## MgHg3S4 (P-43m), (110) surface, ending in MgHgS2 over Hg2S2, from the bulk band edges
r²SCAN+rVV10 results
surface EA: 5.22 eV

## beta-nickel diarsenide
r²SCAN results
density of states at the Fermi energy: 0.39 per eV per atom